Formula; Space group; Case; Functional; Remark; Result
In7Sn; Fm-3m; -; DFT-r2SCAN; -; "In 5s partial density of states at the Fermi level per eV per In atom 0.15; In 5p partial density of states at the Fermi level per eV per In atom 0.28; Sn 5s partial density of states at the Fermi level per eV per Sn atom 0.091; Sn 5p partial density of states at the Fermi level per eV per Sn atom 0.46"
Cr2(CN2)3; R-3c; -; r2SCAN and HSE06; -; "clamped-ion dielectric permittivity ε(∞) 5.59; ionic dielectric constant 4.32; refraction index 2.37; birefringence δ 1.058; reflectivity below the band gap 0.165; αe 17.6 Å³ per formula unit"
SmCdGa; P-62m; p-type transport; r2SCAN + SOC; The undoped crystal's own electrons and holes change the coefficient by 10 μV/K or more up to 10²⁰ per cm³ at 300 K, up to 10²¹ at 600 K and up to 10²¹ at 900 K, and the second set's often at heavier doping and lower temperature too. Those values, of which some even have their sign reversed, hang on the overlap, and on giving electrons and holes the same relaxation time. r2SCAN can close a real gap. In the DFT code and without spin-orbit coupling, HSE06 gives these bands no gap; "maximum PF/τ at 300 K 3.9 ×10¹⁰ W/(m K² s); maximum PF/τ at 600 K 7.5 ×10¹⁰ W/(m K² s); maximum PF/τ at 900 K 7.6 ×10¹⁰ W/(m K² s)"
ordered Ba0.5Ca0.5SnO3; R32; -; WC; -; computed min. direct gap 1.811 eV